Calculated properties

## TiNbSe [P4/nmm, no. 129]
PBEsol+DMFT results
Sommerfeld coefficient γ: 5.052 mJ/(mol K²)

## BeGaBO<sub>4</sub> [R3, no. 146]
r²SCAN, quasi-harmonic to first order, at constant pressure, with the electrons' part, if any results
constant-pressure heat capacity C<sub>p</sub> at room temperature computed with the r2SCAN functional: 100.1 J/(mol K)